Q: What does r2SCAN with HSE06 band edges give for Al on Zr's site in K2ZrGe2O7 [C2/c] (in the growth that favours it most)?
A: The defect formation energy at the valence band maximum (q = +1) is 1.63 eV, the defect formation energy at the valence band maximum (q = 0) is 1.84 eV and the defect formation energy at the valence band maximum (q = -1) is 3.94 eV.